Calculations on Os₂ReO₆ [P4₂/mnm, no. 136] with DFT (r2SCAN) yield a unit cell volume (18 atoms) of 195.3 Å³.
Calculations on Ga2PN [P-4m2] with DFT (r2SCAN) yield a unit cell volume (Z = 1) of 61.78 Å³.